First-principles data

| Formula | Symmetry | Theory | Result |
|---|---|---|---|
| Cs2ClBr | R-3m, no. 166 | TPSS | cell volume (hexagonal axes) 575.5 Å³; number of formula units Z 3 |
| ordered Zn0.5Cd0.5S0.5Se0.25Te0.25 | Amm2, no. 38 | PET-OMat-S (machine-learned potential) | cell volume 419.9 Å³; number of atoms in the cell 16 |
| MgZrFe4 | F-43m | PBEsol | cell volume 316.2 Å³; number of atoms in the cell 24; volume per atom 13.17 Å³ |
| Ga3PAsSb | Cm, no. 8 | PBEsol | cell volume (12 atoms) 282.3 Å³ |
| Co2VSi2 (cobalt vanadium silicide) | I4/mmm, no. 139 | HSE12s | cell volume 117.8 Å³; number of atoms in the cell 10 |
| Fr3ZnH5 (francium zinc hydride) | I4/mcm, no. 140 | r2SCAN | cell volume (Z = 4) 882.4 Å³ |
| Be4SiGe | R-3m | PBEsol | cell volume (hexagonal axes, 18 atoms) 223.3 Å³ |
| EuIn2As2 (europium indium arsenide) | P63/mmc, no. 194 | revPBE+D3 | cell volume (10 atoms) 270.0 Å³; volume per atom 27.00 Å³ |
| ScCuRhSi2 (scandium copper rhodium silicide) | F222, no. 22 | PET-OMat-S (machine-learned potential) | cell volume (Z = 4) 303.0 Å³ |
| YSbTe | P4/nmm, no. 129 | PBE | cell volume 170.5 Å³; number of atoms in the cell 6; volume per atom 28.41 Å³ |
| Sn2PtS4Se2 | P3m1 | r²SCAN+D3(BJ) | cell volume (Z = 1) 202.7 Å³ |
| LiLa | P4/mmm | PBEsol | cell volume 55.51 Å³; number of formula units Z 1 |
| Zr4CdAl2 intermetallic | Cmmm, no. 65 | r2SCAN | cell volume 283.5 Å³; number of atoms in the cell 14 |
| Ta3MnFe2 intermetallic | P-3m1, no. 164 | PBE | cell volume 86.16 Å³; number of atoms in the cell 6; volume per atom 14.36 Å³ |
| WMoSe4 | P-6m2 | r²SCAN+rVV10 | cell volume 124.0 Å³; number of formula units Z 1 |
| Nb3Fe3Ni3In2Ga | Imm2, no. 44 | PBEsol | cell volume 332.2 Å³; number of formula units Z 2 |